Computed values

formula & space group & method & remark & net magnetic moment [μB per formula unit] \\
\hline
orthorhombic Rb₂AgBr₃ & Pnma & r2SCAN+rVV10 & - & 0.00 \\
orthorhombic BaPt₃Zn₅ & Cmcm & r2SCAN+rVV10 & - & 0.00 \\
monoclinic VMoS₂TeSe & Pm & HSE06+D3(BJ) & another spin order may be lower & 1.00 \\
Sr3Au2O6 & Pmmm & r²SCAN & - & 0.00 \\
orthorhombic TiW₂O₆ & Fdd2 & r2SCAN+U & - & 4.00 \\
cubic SrW₄O₁₂ & Im3̄m & PBEsol & - & 0.00 \\
rhombohedral zinc hexafluorostannate & R3̄ & r2SCAN+rVV10 & - & 0.00 \\
Cs2NiPdCoS4 & C2/m & r2SCAN0 & another spin order may be lower & 1.00 \\
hexagonal Rb₃AuCl₂ & P6₃/mcm & r2SCAN+rVV10 & - & 0.00 \\
orthorhombic ScPtZn & Pnma & r²SCAN & - & 0.00 \\
Heusler-type trimanganese silicide & - & PBEsol & doubtful & 1.08 \\
rhombohedral LiPd₂Cu₂ & R3̄m & r²SCAN & - & 0.00 \\